First-principles data

NdIr2P2 in P4/nmm by r²SCAN (remark: 4f moments left out) → total magnetic moment per formula unit 0.00 μB